AgZnCr4Se8 (F-43m, cubic) | r²SCAN | unit cell volume (56 atoms): 1194 Å³
Na6Mg2Al2HfSnO12 (C2) | r²SCAN | unit cell volume (48 atoms): 514.6 Å³